Calculated properties

[DFT-r2SCAN] Au0.492Al0.508 (Fm-3m), randomly mixed alloy (remark: The cell didn't keep the structure that is given, since its atoms moved up to 2.1 Å from their sites and it was strained by 7%, so its values are those of a distorted form): mean Au–Au bond distance in the given structure = 3.29 Å, average length of the gold–aluminum bonds in this structure = 2.91 Å, mean Al–Al bond distance in the given structure = 3.26 Å